| compound | space group | system | theory | remark | result |
|---|---|---|---|---|---|
| pyrite-type SnN2(0 0 1) slab | - | 7.6 Å slab | DFT-PBEsol | - | theoretical direct band gap 0.800 eV |
| TlIn5Se8 | C2/m, no. 12 | - | r2SCAN+rVV10 | - | E above hull 1 meV per atom; cohesion energy 3.33 eV atom⁻¹; crystal density 6.22 g/cm³; formation enthalpy with spin-orbit coupling -0.658 eV atom⁻¹ |
| R-3m RbSmO2(10-14)/F-43m GaAs(111)A, coincidence cell 2 | - | - | r2SCAN+rVV10 with HSE06 band edges | 4f levels left out | valence-band offset (RbSmO2 minus GaAs) -3.14 eV; conduction-band offset (RbSmO2 minus GaAs) 0.440 eV |
| BaAg2SnSe2S2 | C2, no. 5 | - | r2SCAN and r2SCAN+rVV10 | signs depend on the cell's orientation | purely electronic Pockels coefficient r43 -1.39 pm/V; purely electronic Pockels coefficient r32 -1.40 pm/V; purely electronic Pockels coefficient r12 0.85 pm/V; purely electronic Pockels coefficient r61 0.80 pm/V; purely electronic Pockels coefficient r63 0.01 pm/V; purely electronic Pockels coefficient r41 0.22 pm/V |